With r2SCAN meta-GGA, we obtain for Au2V3 [I4/mmm, no. 139] a unit-cell volume (Z = 2) of 148.5 Å³.

Calculations on K5PS4Cl2 [Amm2, no. 38] with PET-OMAD-S (machine-learned potential) yield a unit-cell volume (Z = 2) of 720.3 Å³.

Calculations on RuCaSb2Te6 [Pmc21, no. 26] with r2SCAN+rVV10 yield a unit-cell volume (Z = 2) of 598.6 Å³ and a volume per atom of 29.93 Å³.

With DFT-LDA, we obtain for LiCsTeCl6 [P312, no. 149] a unit-cell volume of 272.8 Å³, a number of formula units Z of 1 and a volume per atom of 30.31 Å³.

With r2SCAN+rVV10, we obtain for Ti4Te5 [P1, no. 1] a unit-cell volume of 220.8 Å³, a number of atoms in the cell of 9 and a volume per atom of 24.53 Å³.

With PET-OMat-S (machine-learned potential), we obtain for HfCoSi2 [Pmmm] a unit-cell volume (4 atoms) of 56.40 Å³.

Calculations on CdMg5Te6 [Cm] with SevenNet-l3i5+D3(BJ) (machine-learned potential) yield a unit-cell volume of 798.7 Å³ and a number of formula units Z of 2.

With r2SCAN+U+rVV10, we obtain for VTl4Br7 [C2/m, no. 12] a unit-cell volume (Z = 2) of 769.0 Å³ and a volume per atom of 32.04 Å³.

Calculations on TlRb2KCl6 [R-3, no. 148] with HISS yield a unit-cell volume (hexagonal axes, 30 atoms) of 987.4 Å³ and a volume per atom of 32.91 Å³.

With DFT (PBEsol), we obtain for Y5SiSe4 [I4/m, no. 87] a unit-cell volume of 466.4 Å³, a number of formula units Z of 2 and a volume per atom of 23.32 Å³.

With r2SCAN meta-GGA, we obtain for Ga [Cmce] a unit-cell volume (8 atoms) of 154.8 Å³.

With r2SCAN meta-GGA, we obtain for ordered CdAl0.5In1.5S4 [R-3m, no. 166] a unit-cell volume (hexagonal axes) of 935.9 Å³ and a number of atoms in the cell of 42.

With PBE+D3, we obtain for B2 GaNi [Pm-3m, no. 221] a unit-cell volume of 23.94 Å³, a number of formula units Z of 1 and a volume per atom of 11.97 Å³.

With Stillinger-Weber (force field), we obtain for HgZn5Te6 [P3m1, no. 156] a unit-cell volume of 350.5 Å³ and a number of atoms in the cell of 12.

With r2SCAN meta-GGA, we obtain for CoNb2Ti2 [I4/mmm, no. 139] a unit-cell volume (10 atoms) of 159.1 Å³.

Calculations on GeZn3O4 [P3m1, no. 156] with SevenNet-0 (machine-learned potential) yield a unit-cell volume of 106.5 Å³ and a number of atoms in the cell of 8.